{"compound": "Ag₂SeSrTe", "space_group": "P3m1", "system": "(10-10) in-plane biaxial strain of +1.5%", "method": "DFT-HSE06", "calculated band-gap energy [eV]": 1.11}
{"compound": "NbTe2", "space_group": "P63/mmc", "method": "HISS", "calculated band-gap energy [eV]": 0.00, "observed": "NbTe2 (phase not stated): band gap = 0 eV (metallic, no gap)"}
{"compound": "Al₂Li₂N₈OSr₄Ta₂", "space_group": "P2₁/c", "method": "DFT-HSE06", "calculated band-gap energy [eV]": 3.76}
{"compound": "AgBr₅CaCs₂", "space_group": "Cmc2₁", "method": "DFT-HSE06", "calculated band-gap energy [eV]": 4.18}
{"compound": "GaAl4AsSb4", "space_group": "R3m", "system": "-3% biaxial strain in the (0001) plane", "method": "AM05", "calculated band-gap energy [eV]": 0.00}
{"compound": "FeInNbNi", "space_group": "Imm2", "method": "r²SCAN+rVV10", "calculated band-gap energy [eV]": 0.00}
{"compound": "rock-salt PbS", "method": "HISS", "calculated band-gap energy [eV]": 0.99, "observed": "band gap = 0.41 eV (direct)"}
{"compound": "Cu₂CdSi₀.₂₅Ge₀.₇₅S₄", "space_group": "Pmn2₁", "system": "randomly substituted solid solution", "method": "DFT-HSE06", "calculated band-gap energy [eV]": 1.82}
{"compound": "Al₃Hf₁₂Ti", "space_group": "P4/mmm", "method": "DFT-r2SCAN", "calculated band-gap energy [eV]": 0.00}
{"compound": "GeIrSiTi", "space_group": "Cmmm", "system": "lattice fixed to that of RuIrGeSi", "method": "DFT-HSE06", "calculated band-gap energy [eV]": 0.00}
{"compound": "MnNi₅", "space_group": "P-62m", "system": "(0001) in-plane biaxial strain of -0.75%", "method": "HSE12s", "calculated band-gap energy [eV]": 0.00}
{"compound": "Pd", "space_group": "Fm-3m", "system": "(311) slab, film 8.2 angstroms in thickness", "method": "DFT-HSE06", "calculated band-gap energy [eV]": 0.00, "observed": "bulk Pd (Fm-3m): band gap = 0 eV (a metal, no gap)"}
{"compound": "GeLuNO₂", "space_group": "Imma", "method": "DD-r²SCANH", "calculated band-gap energy [eV]": 3.48}
{"compound": "Ag₁₆Cd₇FeO₃₂Si₈", "space_group": "C2", "method": "DFT-HSE06", "calculated band-gap energy [eV]": 0.95}
{"compound": "H₂LiPSe₂", "space_group": "C2/m", "method": "DFT-HSE06", "calculated band-gap energy [eV]": 2.62}
{"compound": "NaMg2RhH8", "space_group": "P-3m1", "method": "DFT-HSE06", "calculated band-gap energy [eV]": 2.76}
{"compound": "Sb₁₀Zn₁₃", "space_group": "C2", "method": "DFT-r2SCAN", "calculated band-gap energy [eV]": 0.46}
{"compound": "ClInSe", "space_group": "Pmmn", "system": "lattice fixed to that of ScSeCl", "method": "r²SCAN+D3(BJ)", "calculated band-gap energy [eV]": 1.12}
{"compound": "K2NdP2S7", "space_group": "P21/c", "method": "DFT-HSE06", "remark": "4f levels left out", "calculated band-gap energy [eV]": 3.30}
{"compound": "AlP₀.₉₆₉N₀.₀₃₁", "space_group": "F-43m", "system": "randomly substituted solid solution", "method": "DFT-HSE06", "calculated band-gap energy [eV]": 2.23}
{"compound": "ThMn12-type Fe₁₂Y", "method": "DFT-r2SCAN", "calculated band-gap energy [eV]": 0.00}
{"compound": "BeCl₄GaTl", "space_group": "P2₁/m", "method": "DFT-HSE06", "calculated band-gap energy [eV]": 3.92}
{"compound": "TlCu2TaS4", "space_group": "Ama2", "method": "DFT-HSE06", "calculated band-gap energy [eV]": 2.75}
{"compound": "Ba₂O₈Si₃", "space_group": "C2/m", "system": "lattice fixed to that of Sr₂Si₃O₈", "method": "DFT (LDA)", "calculated band-gap energy [eV]": 3.66}
{"compound": "Ca₂Ge₃O₈", "space_group": "C2/m", "method": "DD-RSH-CAM with spin-orbit coupling", "calculated band-gap energy [eV]": 6.82}
{"compound": "Ni₈Pt", "space_group": "I4/mmm", "method": "DFT-r2SCAN", "calculated band-gap energy [eV]": 0.00}
{"compound": "Ru₅W₂", "space_group": "R-3m", "method": "vdW-DF3-opt1", "calculated band-gap energy [eV]": 0.00}
{"compound": "O₈W₃", "space_group": "Cmmm", "method": "DFT-r2SCAN", "calculated band-gap energy [eV]": 0.00}
{"compound": "CeCs₂S₆Y₂", "space_group": "C2/m", "method": "DFT-HSE06", "calculated band-gap energy [eV]": 2.59}
{"compound": "VMoF6", "space_group": "R-3", "method": "AM05", "calculated band-gap energy [eV]": 0.00}
{"compound": "AgGa₁₂Mg₃", "space_group": "P4/mmm", "method": "DFT-r2SCAN", "calculated band-gap energy [eV]": 0.00}
{"compound": "CoSiTi₂VZn", "space_group": "Pmmn", "method": "DFT-r2SCAN", "calculated band-gap energy [eV]": 0.00}